{"formula": "WMo2S4Te2", "sg": "Cm", "case": "sheet, 2 layers", "xc": "HISS+SOC", "CBM depth below vacuum [eV]": 3.80}
{"formula": "perovskite ZrBaS₃", "sg": "Pnma", "case": "(010) surface, top layer S, then Zr, from the bulk band edges", "xc": "HSE", "CBM depth below vacuum [eV]": 4.93}
{"formula": "TiSrO₃", "sg": "P4mm", "case": "(100) surface, top layer SrO, then TiO₂, from the bulk band edges", "xc": "r²SCAN", "CBM depth below vacuum [eV]": 1.40, "experiment": "TiSrO3 (Pm-3m): surface electron affinity 3.9 eV"}
{"formula": "Ag₂B₂Se₃S", "sg": "C2", "case": "(210) surface, top layer S, then Ag, from the bulk band edges", "xc": "HSE", "CBM depth below vacuum [eV]": 3.30}
{"formula": "hexagonal NiSe", "sg": "P6₃/mmc", "case": "(101̄0) surface, top layer Se, then 2 Ni, from the bulk band edges", "xc": "r²SCAN", "CBM depth below vacuum [eV]": 5.35}
{"formula": "β-Ga2Se3", "sg": "Cc", "case": "(010) surface, ending in Se over GaSe, from the bulk band edges", "xc": "r²SCAN", "CBM depth below vacuum [eV]": 4.02}
{"formula": "WSeS", "sg": "P-3m1", "case": "(0001) surface, ending in Se over W, Se and S, from the bulk band edges", "xc": "r2SCAN+rVV10", "CBM depth below vacuum [eV]": 4.30}
{"formula": "Zr₃PbO₈", "sg": "I4̄2m", "case": "(001) surface, top layer 2 O, then 2 Zr, from the bulk band edges", "xc": "HSE", "CBM depth below vacuum [eV]": 5.15}
{"formula": "G-La₂Si₂O₇", "sg": "P2₁/c", "case": "(001) surface, top layer 2 O, then La and SiO, from the bulk band edges", "xc": "HSE", "CBM depth below vacuum [eV]": 0.93}
{"formula": "cristobalite-like GeSe2", "sg": "I-42d", "case": "(112) surface, ending in 0.5 Se (out of 2 Se) over Ge, from the bulk band edges", "xc": "HSE", "CBM depth below vacuum [eV]": 3.64}
{"formula": "RbF·H2O", "sg": "Pnma", "case": "(101) surface, ending in F over RbH2, from the bulk band edges", "xc": "HSE", "CBM depth below vacuum [eV]": 0.83}
{"formula": "rhombohedral GdOF", "case": "(0001) surface, top layer F, then Gd, from the bulk band edges", "xc": "HSE", "CBM depth below vacuum [eV]": 0.98}
{"formula": "Pb₂SeTe", "sg": "I4₁/amd", "case": "(100) surface, 6.3 Å slab", "xc": "HSE", "CBM depth below vacuum [eV]": 3.06}
{"formula": "CdAg₂GeTeSe₃", "sg": "Cm", "case": "(110) surface, top layer half a plane of Se, then Cd, from the bulk band edges", "xc": "r2SCAN+rVV10", "CBM depth below vacuum [eV]": 5.17}
{"formula": "SrTeO₄", "sg": "P2/c", "case": "(010) surface, 18.1 Å slab", "xc": "HSE", "CBM depth below vacuum [eV]": 2.72}
{"formula": "HgNaSe", "sg": "C2/m", "case": "(010) surface, 5.4 Å slab", "xc": "GGA-PBEsol", "CBM depth below vacuum [eV]": 2.93}
{"formula": "InCd₂CuSe₄", "sg": "Cm", "case": "(010) surface, 4.2 Å slab", "xc": "GGA-PBEsol", "CBM depth below vacuum [eV]": 3.89}
{"formula": "LaInTeO6", "sg": "P312", "case": "(10-10) surface, ending in In over 2 O, from the bulk band edges", "xc": "HSE", "CBM depth below vacuum [eV]": 2.60}
{"formula": "NaHS", "sg": "R3m", "case": "(112̄0) surface, 19.9 Å slab", "xc": "HSE", "CBM depth below vacuum [eV]": 1.89}
{"formula": "tetragonal Cr₂CuO₄", "sg": "I4₁/amd", "case": "(101) surface, top layer Cu, then 2 O, from the bulk band edges", "xc": "HSE", "CBM depth below vacuum [eV]": 5.95}
{"formula": "Ta₂Pr₂O₇Cl₂", "sg": "C2/m", "case": "(401̄) surface, top layer Cl, then O, from the bulk band edges", "xc": "r²SCAN", "remark": "4f levels left out", "CBM depth below vacuum [eV]": 3.71}
{"formula": "ZnCN₂", "sg": "I4̄2d", "case": "(100) surface, top layer Zn, then CN₂, from the bulk band edges", "xc": "r²SCAN", "CBM depth below vacuum [eV]": 2.33}
{"formula": "NbS₃-I", "sg": "P1̄", "case": "(100) surface, top layer S, then S and Nb, from the bulk band edges", "xc": "r2SCAN+rVV10", "CBM depth below vacuum [eV]": 4.30}
{"formula": "Ba2V2O7", "sg": "C2/m", "case": "(110) surface, 18.5 Å film", "xc": "r²SCAN", "CBM depth below vacuum [eV]": 2.19}
{"formula": "RbCaBr3", "sg": "Pnma", "case": "(001) surface, ending in 2 Br over Br, from the bulk band edges", "xc": "HSE", "CBM depth below vacuum [eV]": 1.92}
{"formula": "SnSr₂GeTe₄", "sg": "P2/m", "case": "(001) surface, top layer half a plane of SnGe, then 2 Te, from the bulk band edges", "xc": "r2SCAN+rVV10", "CBM depth below vacuum [eV]": 3.32}
{"formula": "Mo₂WSe₂S₄", "sg": "P3m1", "case": "(0001) surface, top layer Se, then Mo, Se, S and W, from the bulk band edges", "xc": "r2SCAN+rVV10", "CBM depth below vacuum [eV]": 4.56}
{"formula": "CuSrTeF", "sg": "P4/nmm", "case": "(101) surface, top layer Te, then CuF, from the bulk band edges", "xc": "HSE", "CBM depth below vacuum [eV]": 2.30}
{"formula": "IrCuK₂H₆", "sg": "P3̄m1", "case": "(112̄0) surface, 8.4 Å slab", "xc": "r²SCAN", "CBM depth below vacuum [eV]": 1.98}
{"formula": "AcCl₃", "sg": "P6₃/m", "case": "(112̄0) surface, top layer Cl, then Cl, from the bulk band edges", "xc": "HSE", "CBM depth below vacuum [eV]": 2.34}
{"formula": "Sc₂ZnS₄", "sg": "Fd3̄m", "case": "(111) surface, top layer half a plane of Sc, then Zn, from the bulk band edges", "xc": "HSE", "CBM depth below vacuum [eV]": 3.60}
{"formula": "AgCu3In4Te8", "sg": "P1", "case": "(102) surface, ending in Te over Cu2In2Te2, from the bulk band edges", "xc": "HSE", "CBM depth below vacuum [eV]": 4.24}